Crystal; Symmetry; Functional; Result
tetragonal CdCu2SiS4; I-42m, No. 121; DFT-r2SCAN; "cell volume V (Z = 2) 305.3 Å³; volume per atom 19.08 Å³"
RbKLaYO4; P2/m; DFT-PBEsol; "volume of the conventional unit cell 139.7 Å³; number of formula units Z 1"
tellurobismuthite (Bi2Te3); -; PBE+D3(BJ); unit cell volume (hexagonal axes, Z = 3) 504.4 Å³
LaMg4Sn2; P42/mnm; DFT-r2SCAN; unit cell volume (14 atoms) 355.0 Å³
rhombohedral GaScO3; R32, No. 155; DFT-r2SCAN; unit-cell volume (hexagonal axes, Z = 6) 320.0 Å³
gamma-CuTi-type AgTi; -; EAM (force field); cell volume (Z = 2) 70.80 Å³
orthorhombic CoMnB; Ima2, No. 46; DFT-r2SCAN; unit cell volume (Z = 4) 110.9 Å³
Ca2Rh3Ga; R-3m; DFT-r2SCAN; volume of the conventional unit cell (hexagonal axes, 18 atoms) 318.2 Å³
orthorhombic GdSi; Pnma, No. 62; DFT-r2SCAN; unit cell volume (Z = 4) 178.1 Å³
orthorhombic Hg3Cd2S2Te3; Imm2, No. 44; DFT-PBEsol; "cell volume V 488.3 Å³; number of formula units Z 2; volume per atom 24.42 Å³"
tetragonal CuYAs2; P4/nmm, No. 129; DFT (LDA); volume of the unit cell (8 atoms) 140.9 Å³
Cs3KTe2O8; P-3m1; DFT-r2SCAN; "unit-cell volume 313.3 Å³; number of atoms in the cell 14; volume per atom 22.38 Å³"